Calculated properties

With MS0, we obtain for orthorhombic ordered Sn₀.₂₅Ge₀.₁₂₅Si₀.₆₂₅ (Cmm2) a unit cell volume of 378.8 Å³ and a number of atoms in the cell of 16. Calculations on monoclinic Ta₃Nb₂Te₄ (Cm) with HSE12s yield a cell volume (18 atoms) of 384.1 Å³ and a volume per atom of 21.34 Å³. Calculations on cubic MgCd₂TeO₆ (Fm3̄m) with LAK yield a unit cell volume (Z = 4) of 474.5 Å³. With DFT-PBEsol, we obtain for BaMgAg2Ga (Imm2) a unit cell volume (10 atoms) of 237.8 Å³. With DFT (LDA), we obtain for Sb4Se4TeS (P2/m) a conventional cell volume of 259.2 Å³ and a number of formula units Z of 1. Calculations on monoclinic SrEu(SO₃)₂ (Pm) with DFT-r2SCAN yield a unit cell volume (10 atoms) of 140.4 Å³ and a volume per atom of 14.04 Å³. With EAM (force field), we obtain for Fe2PtPd (P4/mmm) a cell volume (Z = 1) of 52.25 Å³. With r2SCAN+rVV10, we obtain for tetragonal Gd₂CuSb₄ (P4̄m2) a unit cell volume (7 atoms) of 177.0 Å³. With DFT-r2SCAN, we obtain for Mg3B4O (R3m) a volume of the conventional unit cell (hexagonal axes) of 475.2 Å³ and a number of atoms in the cell of 48. Calculations on hexagonal Pt₆GeGaSi (P6̄) with DFT-PBEsol yield a unit cell volume (Z = 1) of 133.7 Å³ and a volume per atom of 14.85 Å³. With DFT-r2SCAN, we obtain for monoclinic Ni₄SiB (Pm) a unit cell volume of 174.2 Å³ and a number of atoms in the cell of 18. With DFT-PBEsol, we obtain for rhombohedral TaW₂N₃ (R32) a unit-cell volume (hexagonal axes) of 184.4 Å³ and a number of formula units Z of 3.